ErBiO3 in Ibca, (001) surface, against: water by r²SCAN+rVV10 (remark: about 0.9 eV more on a face of like energy; a learned potential puts a cut that couldn't be used 0.12 J/m² lower; 4f levels left out) → surface semilocal ionisation energy 3.88 eV, surface semilocal electron affinity 1.30 eV
RhPt4Cu3 in I4/mmm by r2SCAN → colour CIELAB (L*) 88, colour CIELAB (a*) -1, colour CIELAB (b*) 3, colour CIELAB (C*) 4
C6H3Cl2OTl in P21/c, V(O) by r²SCAN+rVV10 with HSE06 band edges → transition level above valence band (+1/0) 0.17 eV, transition level below conduction band (+1/0) 3.61 eV, transition level above valence band (0/-1) 3.31 eV, transition level below conduction band (0/-1) 0.48 eV
c-BN (110)/Cr3Si interface by r2SCAN → interface energy 4.28 J/m²
Ta5Fe6Al in Immm by r2SCAN → states at the Fermi level per eV per atom of its element (Ta 5d) 0.59, states at the Fermi level per eV per atom of its element (Fe 3d) 0.52, states at the Fermi level per eV per atom of its element (Al 3p) 0.32
Y4CoAl in F-43m by r²SCAN+SOC → orbital moments (spins along a, Co) 0.030 μB
fcc Cu by HSE06 → density of states within about 0.4 eV of the Fermi level 0.216 states/eV per atom
cubic double perovskite Sr2CaWO6 by r2SCAN → elastic constant (C11) 274 GPa, elastic constant (C12) 56.2 GPa, elastic constant (C44) 32.9 GPa
KBe2AsH2 in Cmcm by r2SCAN → electron mass (along a) 0.37 m_e, electron mass (along b) 1.0 m_e, electron mass (along c) 1.0 m_e
CaGaBSnO6 in R3 by r2SCAN (remark: doubtful: the cell and its end members may not have kept one structure) → energy of mixing from CaB2SnO6 and CaGa2SnO6 in the R-3 structure 128.3 meV/atom
YInSe3 in R3m by r²SCAN+rVV10 → mean electron effective mass 0.19 electron masses
Ti2Ir in I4/mmm by PBEsol → lowest optical phonon at the zone centre (negative if imaginary) 177.5 cm⁻¹, resistivity from phonons at 300 K (in the basal plane) 7.375 μΩ cm, resistivity from phonons at 300 K (along c) 14.13 μΩ cm, electron-phonon coupling constant λ 0.151, electrons' mean free path at 300 K 17.03 nm
CaFI/WSe2 bilayer by r²SCAN+rVV10 → binding energy 12.7 meV/Å², spacing 3.70 Å, interface dipole -0.0512 eV
LiFe3O4 in P-1 by r²SCAN+U shifted to the HSE06 gap → refractive index at 589 nm (at 43° from c) 1.97, refractive index at 589 nm (at 43° from a) 2.44, refractive index at 589 nm (at 46° from b) 3.06
RbNaLi2Te2 in P4mm by PET-OMat-S (machine-learned potential) → lowest optical phonon at the zone centre (negative if imaginary) 56.60 cm⁻¹
Ca2CuF6 in P42/mnm by r2SCAN → energy above hull 104 meV/atom, cohesive energy 4.83 eV/atom, density 3.36 g/cm³
C9H10ClNO5S in P-1 by r²SCAN+rVV10 shifted to the HSE06 gap → onset of direct absorption at 1 per μm 3.16 eV, calculated onset above band gap 0.13 eV, onset of direct absorption at 10 per μm 3.74 eV, direct absorption at 589 nm 0.00 per μm, efficiency of an ideal solar cell 0.5 μm thick by direct absorption 2.5 %
BaPr2ZnS5 in I4/mcm by r2SCAN → isochoric specific heat at 298 K 0.325 J/(g K)
BaCdAg2Zn in F222 by PBEsol (remark: doubtful: it relaxed to a cell whose proportions differ from the given one's by over 8%) → lowest optical phonon at the zone centre (negative if imaginary) 50.41 cm⁻¹
AgGaGe5 in P4/mmm by PBEsol → bulk modulus 75 GPa
TaNbVW in Pmmm by r2SCAN → formation energy -0.04 eV per atom
AgPtScO4 in Imma by r2SCAN → hole mass (along a) 1.2 m_e, hole mass (along c) 2.1 m_e, hole mass (along b) 7.0 m_e
tetragonal BiOI in P4/nmm by r²SCAN and r²SCAN+rVV10 → highest polar longitudinal frequency 497 cm-1
CaRuO4 in Pbcn by r2SCAN → bulk modulus 86 GPa
Nb6AlSn in Pm-3 by r2SCAN → bulk modulus 166 GPa
KTbO2 in R-3m by r2SCAN → electrons per atom (filled shells, K 3p) 6.0, band centre from the valence band top (filled shells, K 3p) -12.19 eV, electrons per atom (filled shells, Tb 5d) 1.3, band centre from the valence band top (filled shells, Tb 5d) -1.59 eV, electrons per atom (filled shells, O 2p) 5.0, band centre from the valence band top (filled shells, O 2p) -1.05 eV
Ni2PdGa2 in P4/mbm by r2SCAN → width of hyperbolic range 0.00 eV, mean interband ε2 from 800 to 2500 nm 33
monoclinic Sc2O3, Al(Sc), 4i position, fractional coordinates 0.47, 0, 0.18 by HSE06 (remark: further charges may be stable) → transition level above valence band (+2/0) 0.47 eV, transition level below conduction band (+2/0) 4.76 eV
Ba2CdSb2 in Cmc21 by PBEsol+D3(BJ) → volume 34.7 Å³ per atom
Rb2TeSeS4 in P1 by MACE-MPA-0 (machine-learned potential) → bulk modulus 8 GPa
Rb2CaCu3F12 in C2/m by r2SCAN → net magnetic moment 0.09 μB per atom
LaIn2Pb in P4/mmm by r2SCAN → states at the Fermi level per eV per atom of its element (La 5d) 0.57, states at the Fermi level per eV per atom of its element (La 4f) 0.15, states at the Fermi level per eV per atom of its element (In 5s) 0.088, states at the Fermi level per eV per atom of its element (In 5p) 0.38, states at the Fermi level per eV per atom of its element (Pb 6s) 0.067, states at the Fermi level per eV per atom of its element (Pb 6p) 0.30